Computed values

Within r2SCAN, W2V3C5 [P-6m2] (remark: doubtful) is found to have an electron-phonon resistivity at 300 K of 112.2 uOhm cm.
Within PBEsol, tetragonal Y₃AuZn₂ [P4/mmm] is found to have an electron-phonon resistivity at 300 K of 60.9 uOhm cm.
Within r2SCAN, In3AlN3P [P3m1] (remark: doubtful) is found to have an electron-phonon resistivity at 300 K of 62.4 uOhm cm.
Within r2SCAN, BaZr2As2 [I4/mmm] is found to have an electron-phonon resistivity at 300 K of 50.1 uOhm cm.
tetragonal PtAg₅ [P4/mmm] was studied in PBEsol, where its electron-phonon resistivity at 300 K equals 2.8 uOhm cm.
Within PBEsol, monoclinic Co₅Ga [C2/m] is found to have an electron-phonon resistivity at 300 K of 6.5 uOhm cm.
tetragonal TbCo₂Si₂ [I4/mmm] was studied in r2SCAN, where its electron-phonon resistivity at 300 K equals 13.0 uOhm cm.
Within r2SCAN, orthorhombic YRhGe₂ [Immm] is found to have an electron-phonon resistivity at 300 K of 36.0 uOhm cm.